First-principles data

huntite-type TbAl3B4O12, chlorine at the oxygen position (Cl_O) (site 1 of 3), 1/24 substitution
functional: B3LYP
calculated widest DOS gap near the Fermi level E_F: 3.211 eV
calculated HOMO-LUMO gap: 0.000 eV
net μ_spin per cell: 11 Bohr magnetons
largest single-site spin moment (m_max): 5.412 Bohr magnetons

sodium tetraamidogallate (NaGa(NH2)4) (#14)
functional: r2SCAN+rVV10 and r2SCAN
frequency ω of the strongest infrared-active mode: 661 cm^-1
integrated IR intensity (strongest peak): 229 km/mol
total intensity of the IR-active modes: 2716 km/mol
highest LO frequency of the IR-active modes: 3555 cm^-1